crystal & space group & theory & volume of the unit cell [Å³] & number of atoms in the cell & volume per atom [Å³] \\
\hline
BiCrO2F2 & C2/c & PBE+U & 343.0 & 24 & 14.29 \\